Simulation summary

According to DFT-HSE06, KSbO2 in C2/c has a calculated direct gap Eg^dir of 2.79 eV.
At the r²SCAN+rVV10 level, monoclinic K2S2O5 in P2_1/m shows a density of 2.43 g/cc, an energy relative to competing phases of 113 meV per atom and a crystal binding energy relative to isolated atoms of 4.20 eV/atom. In experiments on it, the density is 2.3 g/cm³ (298 K).
According to DFT-r2SCAN, cubic ScMnCoNi in F-43m has a density of 6.53 g/cc, a crystal binding energy relative to isolated atoms of 4.49 eV/atom and an electronic density of states at the Fermi level N(EF) of 0.281 per eV per atom.
According to DFT-PBE, monoclinic Sr2SiSe4 in P2_1 has a density of 4.25 g/cc, an energy relative to competing phases of -13 meV per atom and a crystal binding energy relative to isolated atoms of 4.00 eV/atom.